Simulation summary

Cu2InGaO4 (Pmma); PBEsol; electron effective mass m*: 0.47 m₀
Hg4Se3S (Pmn21), (100) surface; r²SCAN+rVV10 (remark: perhaps lowered by a distortion); surface energy per unit area: 0.29 J m⁻²
NiO2 (P63mc); r²SCAN+U+rVV10; square root of the c-axis mean-square displacement (MSD) of Ni at 298 K: 0.109 Å; rms vibrational amplitude of nickel in a direction perpendicular to c at 298 K: 0.049 Å; square root of the c-axis mean-square displacement (MSD) of O at 298 K: 0.112 Å; rms vibrational amplitude of oxygen in a direction perpendicular to c at 298 K: 0.066 Å
RhSbP (P21/c), V(Rh); r²SCAN with HSE06 band edges (remark: further charges may be stable); acceptor ionization energy (0/1−): 0.37 eV; (0/1−) charge transition level below the CBM: 0.36 eV